Simulation summary

CeAg3Cl7 in Cm
functional: r²SCAN+rVV10
occupied Cl 3p band center relative to the valence band maximum: -2.82 eV

LiBaNpTe3 in Cmcm
functional: r²SCAN+rVV10
occupied Te 5s band center relative to the valence band maximum: -10.56 eV
tellurium 5p occupation number per atom: 4.9
occupied Te 5p band center relative to the valence band maximum: -2.20 eV